First-principles data

## ScVSiGe (Pmc21)
PET-OMAD-S (machine-learned potential) results
volume of the unit cell (8 atoms): 124.1 Å³

## tetragonal Ni3IrY4 (I4/mmm)
HSE06 results
volume of the unit cell (32 atoms): 620.0 Å³

## tetragonal Sn2PdNa2 (I41/amd)
r2SCAN results
volume of the unit cell: 459.2 Å³
number of formula units Z: 4

## Cs2HfClBr5 (I4mm)
HSE06 results
volume of the unit cell (Z = 2): 676.7 Å³

## trigonal Sn2NiPd (P-3m1)
PBEsol results
volume of the unit cell (Z = 1): 72.90 Å³

## monoclinic Al5InSe5S (Cm)
PET-OMAD-S+D3(BJ) (machine-learned potential) results
volume of the unit cell (24 atoms): 562.2 Å³

## ZnPt3O6 (Cmmm)
r2SCAN results
volume of the unit cell (20 atoms): 224.2 Å³

## Ac5GeTe4 (I4/m)
r2SCAN+rVV10 results
volume of the unit cell: 736.4 Å³
number of atoms in the cell: 20
volume per atom: 36.82 Å³